Computed values

When orthorhombic TaScO4 in Cmmm is calculated with MACE-MPA-0 (machine-learned potential), the unit cell volume (12 atoms) is 146.0 Å³. We ran r2SCAN on rhombohedral InMg4SbTe4 in R3m and found that its unit-cell volume (hexagonal axes) is 1027 Å³, its number of formula units Z is 3 and its volume per atom is 34.22 Å³. When PtAu15 in P-6m2 is calculated with r2SCAN, the conventional cell volume (Z = 1) is 278.7 Å³. When hexagonal CuNbB in P-62m is calculated with MACE-MPA-0 (machine-learned potential), the unit-cell volume (Z = 3) is 102.8 Å³. When trigonal SnFr2H6 in P-3m1 is calculated with HSE06, the volume of the unit cell (9 atoms) is 175.0 Å³ and the volume per atom is 19.44 Å³. When rhombohedral HfSeHBr in R3m is calculated with rev-vdW-DF2, the unit-cell volume (hexagonal axes, Z = 3) is 223.5 Å³ and the volume per atom is 18.63 Å³. When trigonal AlLaLi2O4 in P3_121 is calculated with HSE06, the cell volume V is 548.6 Å³, the number of formula units Z is 6 and the volume per atom is 11.43 Å³. We ran PBE+D3(BJ) on trigonal TaAsCl in P-3m1 and found that its unit cell volume (Z = 4) is 225.3 Å³ and its volume per atom is 18.77 Å³. We ran HSE06 on tetragonal AuFeHfSi2 in I-4m2 and found that its cell volume V is 147.4 Å³ and its number of formula units Z is 2. We ran PBE on BaSeO4 in F-43m and found that its unit cell volume is 460.3 Å³ and its number of atoms in the cell is 24. When monoclinic Au2ZnF8 in P2_1/c is calculated with r2SCAN, the unit cell volume (Z = 2) is 308.2 Å³. We ran PBEsol on hexagonal ZrN in P6_3/mmc and found that its unit-cell volume is 49.08 Å³ and its number of atoms in the cell is 4. When rhombohedral InPd2La in R-3m is calculated with TM, the unit cell volume (hexagonal axes) is 260.9 Å³ and the number of formula units Z is 3. When orthorhombic SnPb2F6 in Imm2 is calculated with PBE, the conventional cell volume (Z = 2) is 322.6 Å³. We ran MACE-MPA-0 (machine-learned potential) on trigonal Cu3Ni2Co in P3m1 and found that its conventional cell volume (6 atoms) is 68.43 Å³. We ran PBEsol on tetragonal MgCaSr2O4 in I-4m2 and found that its unit-cell volume is 229.2 Å³ and its number of formula units Z is 2. We ran PBEsol on hexagonal TaZr5C2N4 in P-6m2 and found that its unit cell volume is 142.0 Å³ and its number of formula units Z is 1. When cubic C in Ia-3 is calculated with PBE, the volume of the unit cell (16 atoms) is 89.72 Å³. When rhombohedral PtCoW2Si2 in R-3m is calculated with MACE-MPA-0 (machine-learned potential) (remark: doubtful: it relaxed to a cell whose proportions differ from the given one's by over 8%), the volume of the conventional unit cell (hexagonal axes) is 285.9 Å³, the number of atoms in the cell is 18 and the volume per atom is 15.88 Å³. When cinnabar-type HgTe is calculated with r2SCAN, the conventional cell volume (6 atoms) is 196.6 Å³. We ran PET-OMat-S (machine-learned potential) on tetragonal Fe2K3Cl7 in I4/mmm and found that its conventional cell volume is 624.4 Å³ and its number of atoms in the cell is 24. When tetragonal Ru2LaSiAs in I4mm is calculated with HSE06, the unit cell volume is 179.0 Å³ and the number of atoms in the cell is 10. When triclinic Mn5CuAg6F36 in P-1 is calculated with r²SCAN+U, the unit cell volume (Z = 1) is 607.2 Å³. When tetragonal In3PAs2 in I-4m2 is calculated with PET-OMat-S (machine-learned potential), the unit cell volume is 342.7 Å³ and the number of formula units Z is 2. We ran PBE on hcp Li in P63/mmc and found that its volume of the conventional unit cell is 40.36 Å³, its number of atoms in the cell is 2 and its volume per atom is 20.18 Å³. When cubic Laves phase Mn2U is calculated with r2SCAN, the cell volume V (Z = 8) is 391.2 Å³. We ran PBEsol on tetragonal Ga3V4Ge in P4/mmm and found that its cell volume V (Z = 1) is 108.4 Å³. When cubic AuPd6Pt in Fm-3m is calculated with EAM (force field), the unit-cell volume is 477.9 Å³ and the number of formula units Z is 4. We ran SevenNet-0 (machine-learned potential) on cubic Al4ZnY in F-43m and found that its volume of the conventional unit cell is 458.6 Å³, its number of formula units Z is 4 and its volume per atom is 19.11 Å³. When orthorhombic AlMg5Ca6 in Immm is calculated with r2SCAN, the volume of the unit cell is 724.0 Å³ and the number of formula units Z is 2. We ran r2SCAN on W2AlC in P63/mmc and found that its unit cell volume (8 atoms) is 105.3 Å³. We ran PBEsol on AuNiS2 in C2/c and found that its volume of the conventional unit cell is 264.9 Å³ and its number of atoms in the cell is 16.